DFT results

Compound & Space group & Method & Result \\
\hline
IrSi3P3 & Cm & r²SCAN+rVV10 & unit cell volume (14 atoms) 232.4 Å³ \\
orthorhombic Mn$_3$PtB$_2$ & Fmm2 & GGA-PBEsol & conventional cell volume 231.2 Å³; number of atoms in the cell 24 \\
Rb2CuVS4 & Fddd & r²SCAN+D3(BJ)-ATM & cell volume 1669 Å³; number of formula units Z 8 \\
Mg2CdO3 & C2/m & GGA-PBEsol & unit cell volume (Z = 4) 255.9 Å³; volume per atom 10.66 Å³ \\
tetragonal AlMg$_2$CuSe$_4$ & I$\bar{4}$2m & r²SCAN+rVV10 & volume of the conventional unit cell 377.6 Å³; number of atoms in the cell 16; volume per atom 23.60 Å³ \\
rhombohedral ScYN$_2$ & R$\bar{3}$m & r²SCAN & unit cell volume (hexagonal axes, 12 atoms) 156.0 Å³ \\
TiNi3 & R-3m & MEAM (force field) & unit cell volume (hexagonal axes, 36 atoms) 433.4 Å³; volume per atom 12.04 Å³ \\
triclinic C$_6$H$_4$ClN$_3$ & P$\bar{1}$ & r²SCAN+rVV10 & volume of the conventional unit cell 286.8 Å³; number of formula units Z 2 \\
triclinic GaAg$_2$TeSe$_4$ & P1 & r²SCAN+rVV10 & unit cell volume (8 atoms) 205.5 Å³; volume per atom 25.69 Å³ \\
CoP3 & Im-3 & SevenNet-0 (machine-learned potential) & unit-cell volume (Z = 8) 460.4 Å³ \\
BiAlO3 & R-3c & PBEsol+U & conventional cell volume (hexagonal axes) 321.6 Å³; number of atoms in the cell 30 \\
trigonal Nb$_2$Zr$_4$C$_3$N$_3$ & P3m1 & PET-OMat-S (machine-learned potential) & unit cell volume (Z = 1) 145.4 Å³ \\